With r²SCAN+rVV10, we obtain for monolayer CF stacked on monolayer PdS2 an adhesion energy of 12.9 meV/Å^2, an interface spacing of 2.92 Å and a dipole-induced potential step at the interface of -0.0511 eV.
Calculations on monolayer Mo0.25W0.75Se2 stacked on monolayer HfNCl with r²SCAN+rVV10 yield an adhesion energy of 14.75 meV/Å^2, an interface spacing of 3.497 Å and a dipole-induced potential step at the interface of 0.074 eV.